PBEsol run on NbTi (Cmmm) finished: unit cell volume (4 atoms) = 67.69 Å³, volume per atom = 16.92 Å³
r2SCAN run on PbPa2ZrO8 (I-4) finished: unit cell volume = 324.0 Å³, number of atoms in the cell = 24
r2SCAN run on InNbS4 (P2/c) finished: volume of the conventional unit cell (Z = 2) = 260.0 Å³, volume per atom = 21.67 Å³
r²SCAN+rVV10 run on Na2TaNbTe4 (P-6m2) finished: unit cell volume = 199.4 Å³, number of formula units Z = 1
HSE06+D3(BJ) run on AlTe (C2/m) finished: volume of the unit cell = 235.8 Å³, number of formula units Z = 4, volume per atom = 29.47 Å³
PBEsol run on K2InGaS4 (I-4) finished: cell volume = 424.6 Å³, number of formula units Z = 2
MACE-MPA-0+D3(BJ) (machine-learned potential) run on Mg3ZnTe4 (Cm) finished: unit cell volume (16 atoms) = 513.0 Å³, volume per atom = 32.06 Å³
BEEF-vdW run on SrPb3Se4 (Cmmm) finished: unit cell volume = 499.9 Å³, number of formula units Z = 2
r2SCAN run on PaRhGa2 (Cmcm) finished: unit-cell volume (16 atoms) = 287.7 Å³
r²SCAN+U run on triclinic CoV2O6 finished: unit cell volume (Z = 3) = 298.6 Å³
PBE run on Sn3Ge3As8 (R-3m) finished: volume of the unit cell (hexagonal axes, 42 atoms) = 1070 Å³, volume per atom = 25.48 Å³
AM05 run on BAlN2 (P-4m2) finished: unit cell volume = 32.21 Å³, number of formula units Z = 1
MS2 run on wurtzite GaSb (P63mc) finished: unit cell volume = 113.8 Å³, number of formula units Z = 2
r2SCAN run on TiNbRhAu (P4mm) finished: unit cell volume (4 atoms) = 64.52 Å³
r2SCAN run on YTaRu2Os2Sn2 (P-4m2) finished: unit cell volume = 135.5 Å³, number of formula units Z = 1
optB88-vdW run on ZrPtSe4 (P2/m) finished: cell volume V (Z = 1) = 144.6 Å³
r2SCAN run on K5AgS3 (P-62m) finished: volume of the unit cell (9 atoms) = 294.5 Å³
r²SCAN+SOC run on NbZn3Pt4 (I4/mmm) finished: volume of the conventional unit cell (Z = 2) = 238.6 Å³, volume per atom = 14.91 Å³
TM run on TiAl (Pmma) finished: cell volume (Z = 2) = 63.45 Å³, volume per atom = 15.86 Å³
r2SCAN run on Cu5Au6Al (P2/m) finished: volume of the unit cell (12 atoms) = 176.6 Å³, volume per atom = 14.72 Å³
PET-OMat-S (machine-learned potential) run on MgPb2SnTeS3 (Pm) finished: unit-cell volume (Z = 1) = 216.4 Å³
r2SCAN run on ZnMn4N3 (P6_3/mmc) finished: unit cell volume = 169.6 Å³, number of formula units Z = 2, volume per atom = 10.60 Å³
PBEsol run on BaLaNO (Pca2_1) finished: cell volume V = 365.8 Å³, number of atoms in the cell = 16, volume per atom = 22.86 Å³
PBEsol run on La3HfSb5 (P6_3/mcm) finished: cell volume V = 491.8 Å³, number of atoms in the cell = 18
PET-OMat-S (machine-learned potential) run on TaCo4Ga3 (I4/mmm) finished: conventional cell volume = 202.2 Å³, number of atoms in the cell = 16
r2SCAN run on Nb2Mn3Ni (P63/mmc) finished: volume of the conventional unit cell = 170.8 Å³, number of atoms in the cell = 12, volume per atom = 14.23 Å³
vdW-DF2 run on InB2N3 (P6_3/m) (remark: doubtful: it relaxed to a cell whose proportions differ from the given one's by over 8%) finished: unit-cell volume (Z = 2) = 148.8 Å³
r2SCAN run on LaMoN3 (R3c) finished: cell volume (hexagonal axes) = 393.9 Å³, number of formula units Z = 6, volume per atom = 13.13 Å³
PBEsol run on Si2CGe (P3m1) finished: unit cell volume = 60.23 Å³, number of atoms in the cell = 4, volume per atom = 15.06 Å³
r²SCAN+U run on KInPuCl5 (P-1) finished: volume of the unit cell = 541.0 Å³, number of formula units Z = 2
r²SCAN+D3(BJ)-ATM run on AgCuAl2S4 (I-42m) finished: unit cell volume (16 atoms) = 311.6 Å³
r²SCAN+D4 run on RbH (P6_3/mmc) finished: unit-cell volume = 103.7 Å³, number of atoms in the cell = 4, volume per atom = 25.93 Å³